At the DFT-r2SCAN level, NiSrBr6 [R-3m] shows a cell volume (hexagonal axes, 24 atoms) of 731.6 Å³.
According to PET-MAD-S 1.6 (machine-learned potential), AlAgTe2 [Pmn21] has a cell volume of 248.5 Å³ and a number of formula units Z of 2.
According to DFT-PBEsol, Pd2HfAg [P4/mmm] has a cell volume (4 atoms) of 65.93 Å³.
According to DFT-PBEsol, Mn8CrVTi6 [I4/mmm] has a cell volume (Z = 2) of 392.2 Å³.
According to DFT-PBE, AlNi2As [Pmn21] has a cell volume of 108.4 Å³ and a number of formula units Z of 2.
According to PET-MAD-S 1.6 (machine-learned potential), CaRbClBr2 [Cmcm] has a cell volume (20 atoms) of 649.4 Å³.
At the SG4 level, SnZn5Ca5Li [Imm2] shows a cell volume of 547.0 Å³, a number of atoms in the cell of 24 and a volume per atom of 22.79 Å³.
At the DFT-r2SCAN level, NbCu6O8 [I422] shows a cell volume of 380.7 Å³ and a number of formula units Z of 2.